K<sub>3</sub>NiNp<sub>2</sub>O<sub>9</sub> (P-3m1)
functional: r2SCAN+U
states at Fermi level with spin-orbit coupling: 0.74 per eV per atom

HfCu<sub>8</sub>In<sub>3</sub> (R3m)
functional: DFT-r2SCAN
states at Fermi level with spin-orbit coupling: 0.24 per eV per atom